Computed values

* BaSrNiH4 (Cmcm): DFT (PBEsol) (remark: doubtful) hole effective mass (harmonic mean over directions) 1.116 m_e
* Nb4AlGeC2 (P-6m2): DFT (r2SCAN) number of electrons in occupied 4d states per Nb atom 4.1, normalized first moment of the occupied Nb 4d projected density of states about EF -3.28 eV, number of electrons in occupied 3p states per Al atom 2.1, normalized first moment of the occupied Al 3p projected density of states about EF -2.91 eV, number of electrons in occupied 4s states per Ge atom 1.3, normalized first moment of the occupied Ge 4s projected density of states about EF -9.14 eV
* SrCa8Sb6 (R-3), holes: r2SCAN+SOC maximum power factor divided by relaxation time at room temperature 4.1 ×10¹⁰ W/(m K² s), maximum power factor divided by relaxation time at 600 K 10 ×10¹⁰ W/(m K² s), maximum power factor divided by relaxation time at 900 K 16 ×10¹⁰ W/(m K² s)
* calcium fluoride (CaF2) (Fm-3m), O-vacancy pair (O_F–Vac_Ca): PBE0 (remark: the host may rearrange around O_F–v_Ca(-1); O_F–v_Ca can rearrange into a lower defect; the host may rearrange around O_F(+1)) binding energy for (O_F–Vac_Ca) (q = -1) formed from O_F (q = +1) + Vac_Ca (q = -2) (> 0 is attractive) 1.80 eV
* perovskite lanthanum yttrium oxide, Mg incorporated on the La sublattice: r2SCAN with HSE06 band edges (remark: further charges may be stable) transition level (+1/-1) above Ev 0.95 eV, transition level (+1/-1) below Ec 5.36 eV
* CrTiIrO6 (P4_2nm): r2SCAN+U shifted to the HSE06 gap long-wavelength refractive index 3.49, clamped-ion dielectric permittivity ε(∞) 12.2, real part of the complex refractive index at 589 nm 2.52, long-wavelength birefringence 0.014, Δn(589 nm) 0.299, threshold energy for direct absorption of 1 per micrometer 0.97 eV
* Sr3Au2As4 (C2/m): r2SCAN+rVV10 interband ε2 at 3 eV 11, interband ε2 at 5 eV 5.8
* Mg5HfRh6 (Cmmm): DFT (r2SCAN) interband ε2 at 3 eV 9.6, interband ε2 at 5 eV 8.3
* Cs6Cl5F (C2/m): r2SCAN+SOC bandgap (r2SCAN, SOC included) 5.54 eV
* C12H12N2O4 (Cc): r2SCAN+rVV10 mh* (2° from a*) 6.6 m_e, hole eff. mass (2° from c) 26 m_e
* KCoMoCl6 (C2): r2SCAN+U+rVV10 valence band effective density of states Nv at room temperature 7.4e+19 per cm³, spacing between the uppermost valence band and the next one of like spin 0.08 eV, magnitude of the VBM offset between spin channels 0.63 eV
* Sn4SF6 (Cmc2_1): r2SCAN+rVV10 EFG tensor eigenvalue Vzz for S -6.20 ×10²¹ V/m², electric field gradient asymmetry η at the sulfur nucleus 0.79, S NQCC (absolute value) 10.4 MHz, position of the highest-frequency peak in the sulfur NQR spectrum 5.72 MHz